DFT results

* F-43m AlAs(110) on I-42d CdSnP2(110), fit 4: r2SCAN+rVV10 with dielectric-dependent hybrid r2SCAN band edges (remark: this method missed its lab check) valence band offset of AlAs with respect to CdSnP₂ -0.40 eV, conduction band offset of AlAs with respect to CdSnP₂ 0.55 eV
* RbPbCl₃ (R3̄c, #167): HISS calculated Eg 3.64 eV
* C₂₄H₁₆Br₄Cu₂FeN₈ (P1̄, #2): r2SCAN+rVV10 volume 11.6 A^3/atom
* BiPt₂Te₃ (P3̄m1, #164): r2SCAN+rVV10 resistivity × MFP, worst axis 25.3 ×10⁻¹⁶ Ω m²
* RbNa2MnS4 (I-42m): r2SCAN+rVV10 net magnetic moment μ 0.00 μB per atom
* HfSnPb (C2/m, #12), 2/2 superlattice: PBEsol volume 23.3 A^3/atom
* amorphous (ZrO₂)₀.₈₃(BaO)₀.₁₇: r2SCAN+rVV10 (remark: a learned potential made the glass) mass density ρm 5.35 g/cc
* ZnAs₂O₄ (P4₂/mbc, #135): HSE06 calculated minimum direct band gap 4.26 eV, calculated electronic band gap Eg with SOC included 4.18 eV
* Nd₂Te₃O₁₂ (C2/c, #15): HSE06 (remark: 4f levels left out) calculated minimum direct band gap 3.69 eV
* GaAlSb₂ (R3m, #160), antimony monovacancy, site at 0 0 0.63, multiplicity 3, Wyckoff letter a: r2SCAN+rVV10 with HSE06 band edges number of unpaired spins in charge state +1 0.00, number of unpaired spins in charge state -1 0.00, number of unpaired spins in charge state -2 1, number of unpaired spins in charge state -3 0.00
* BiNiO(AsO₄) (P1̄, #2), 300 K: r2SCAN+U cubic anharmonic force as a percentage of the harmonic force at classical thermal displacements 15, 4ph percentage of the scattering rate of heat-carrying modes 5, percentage of κ_lat carried by phonon coherences 5
* Al₄AsSb₃ (Pmm2, #25): PBEsol lowest optical phonon frequency at Γ (imaginary shown as negative) 58.24 cm⁻¹
* La₈Rh₂C (C2/m, #12): r2SCAN elastic constant C11 23.2 GPa, elastic constant C12 11.0 GPa, elastic constant C13 18.3 GPa, elastic constant C22 62.4 GPa, elastic constant C23 13.8 GPa, elastic constant C33 32.7 GPa
* antiperovskite Ca₃SnO: PBEsol+D3(BJ) calculated Eg 0.00 eV
* ScNbO4 (I41/a): mBEEF hole conductivity effective mass (directional harmonic mean) 1.952 mₑ
* Hf₄CO₃ (P4/mmm, #123): r2SCAN electronic density of states near the Fermi level (within about 0.2 eV) 0.394 states/eV per atom